Calculated properties

crystal, space group, method, remark, result
Fe₈Ir, #148, r²SCAN, -, "unit cell volume (hexagonal axes, 27 atoms) 327.8 Å³"
Sb2AlP3, P-6m2, WC, -, unit cell volume (6 atoms) 150.6 Å³; volume per atom 25.09 Å³
Sc4SeTe5, Imm2, GGA-PBEsol, -, volume of the conventional unit cell 529.8 Å³; number of atoms in the cell 20; volume per atom 26.49 Å³
LaPt₂Be₂, #139, r²SCAN, -, unit cell volume 167.6 Å³; number of formula units Z 2
In₂S₂Te, #139, PET-MAD-S 1.6 (machine-learned potential), -, unit cell volume (10 atoms) 242.3 Å³
HfSnZnN, #63, HSE, -, volume of the conventional unit cell 303.1 Å³; number of atoms in the cell 16
AlInGa₂O₆, #146, GGA-PBE, -, cell volume V (hexagonal axes) 313.0 Å³; number of formula units Z 3
TaTe4I, P-1, r²SCAN+rVV10, -, unit cell volume (Z = 2) 392.0 Å³
L10 AgAu, -, PET-OMat-S (machine-learned potential), -, volume of the unit cell 35.61 Å³; number of atoms in the cell 2
Mg₅CdSe₆, #12, MACE-MPA-0 (machine-learned potential), -, conventional cell volume (24 atoms) 512.5 Å³
K₂TlWBr₈, #2, r²SCAN+U+rVV10, -, cell volume (12 atoms) 392.3 Å³; volume per atom 32.69 Å³
NbCrC₂, #166, GGA-PBEsol, -, "cell volume V (hexagonal axes, 12 atoms) 116.5 Å³"
FeIr₂, #12, GGA-PBEsol, not the ground state, cell volume V 156.3 Å³; number of formula units Z 4
In₂VCS, #187, LDA, doubtful, cell volume (5 atoms) 90.20 Å³
TiFe₂Si, #225, GGA-PBEsol, -, cell volume (16 atoms) 178.1 Å³; volume per atom 11.13 Å³
Cs2In3, I4/mmm, r²SCAN+rVV10, -, volume of the conventional unit cell 787.6 Å³; number of formula units Z 4
HfTaNb₂C₂, #156, GGA-PBEsol, -, cell volume 85.18 Å³; number of formula units Z 1
CsMg3ZnNAs2, Pmm2, r²SCAN, -, volume of the conventional unit cell (Z = 1) 178.3 Å³
KTlGeCl5Br, Imm2, GGA-PBEsol, -, volume of the conventional unit cell (Z = 2) 470.3 Å³
MgSc₂WO₄N₂, #1, r²SCAN, -, unit cell volume 114.1 Å³; number of formula units Z 1; volume per atom 11.41 Å³
alpha-Y, -, SCAN, -, unit-cell volume 67.28 Å³; number of atoms in the cell 2
Al4N2AsP, Cc, r²SCAN, -, cell volume (Z = 4) 480.7 Å³
HgSe, #62, r²SCAN+D3(BJ), -, cell volume 219.0 Å³; number of atoms in the cell 8; volume per atom 27.38 Å³
CsIOCl₂, #32, r²SCAN+rVV10, -, conventional cell volume 298.8 Å³; number of atoms in the cell 10; volume per atom 29.88 Å³